Q: What does r2SCAN give for Zr₂Co (No. 140)?
A: The total magnetic moment is 0.00 μB per formula unit.

Q: What does r2SCAN give for RuIr₄Pd₂Hg₃Ga₆ (No. 47)?
A: The total magnetic moment per formula unit is 0.00 μB.

Q: What does r2SCAN+U+rVV10 give for Mn₂Sb₃O₆Br (No. 13)?
A: The M_tot per f.u. is 0.00 μ_B.

Q: What does HSEsol give for lutetium oxybromide (No. 129)?
A: The net moment per formula unit is 0.00 μB.